Computed values

Sb2Se2S (Pnma)
functional: r2SCAN+rVV10
total magnetic moment: 0.00 μB per formula unit

NaSbSe2 (R-3m)
functional: r2SCAN+rVV10
total magnetic moment: 0.00 μB per formula unit

Sr2UNiO6 (Fm-3m)
functional: PBEsol+U
remark: another spin order may be lower
total magnetic moment: 2.0 μB per formula unit

Rb₅NdO₄ (rubidium neodymium oxide) (Pbca)
functional: r²SCAN
remark: 4f moments left out
total magnetic moment: 0.00 μB per formula unit

CuHgTe₂ (copper mercury telluride) (I4̄2d)
functional: r²SCAN
total magnetic moment: 0.00 μB per formula unit

PtCoPb2O6 (R-3)
functional: GGA-PBEsol
total magnetic moment: 0.48 μB per formula unit

Hf-Ni-Al compound Hf₆NiAl₂ (P6̄2m)
functional: r²SCAN
total magnetic moment: 0.00 μB per formula unit

chromium tritelluride (P2₁/c)
functional: r2SCAN+rVV10
total magnetic moment: 0.00 μB per formula unit

Pt₂SnVSe₆ (platinum tin vanadium selenide) (P2₁/m)
functional: r2SCAN+rVV10
remark: the magnetic order is undecided
total magnetic moment: 1.2 μB per formula unit

V-Cu-Pd compound V₂Cu₃Pd₃ (C222)
functional: optB86b-vdW
remark: not the ground state
total magnetic moment: 2.06 μB per formula unit

BaMnAs₂ (barium manganese arsenide) (Imm2)
functional: r²SCAN
total magnetic moment: 0.00 μB per formula unit

H₄NiO₂Br₂ (C2/m)
functional: HLE16
remark: another spin order may be lower
total magnetic moment: 2.00 μB per formula unit

Sc2ZrCo3 (P4/mmm)
functional: r2SCAN+rVV10
remark: another spin order may be lower
total magnetic moment: 1.36 μB per formula unit

Sr₂MoCrO₆ (strontium molybdenum chromium oxide) (P4/mmm)
functional: GGA-PBE
remark: not the ground state; doubtful
total magnetic moment: 2.02 μB per formula unit

hexagonal lutetium manganite (P6₃cm)
functional: BEEF-vdW
total magnetic moment: 1.33 μB per formula unit

Y₃ThIrBr₅ (yttrium thorium iridium bromide) (Cm)
functional: r2SCAN+rVV10
total magnetic moment: 0.00 μB per formula unit